Calculations on Ag1 Bi1 P2 S6 (P-31c) with r2SCAN+rVV10 yield a net moment of 0.00 μB/atom.

With r²SCAN, we obtain for Pt1 Rh2 Sn1 (P4/mmm) a net moment of 0.00 μB/atom.

Calculations on In1 Po1 Tl1 (P3m1) with r2SCAN+rVV10 yield a net moment of 0.00 μB/atom.

With r²SCAN, we obtain for DyCoO3 (Pnma) (remark: 4f moments left out) a net moment of 0.00 μB/atom.

Calculations on Ge2 Os2 Th1 (P4/nmm) with r²SCAN yield a net moment of 0.00 μB/atom.

Calculations on NiMnP2O7 (C2) with r2SCAN+U yield a net moment of 0.00 μB/atom.

Calculations on Ni3 Ta1 (P6<sub>3</sub>/mmc) with r²SCAN yield a net moment of 0.00 μB/atom.

With r2SCAN+U, we obtain for Cs1 Mn3 O4 (P-62c) a net moment of 0.50 μB/atom.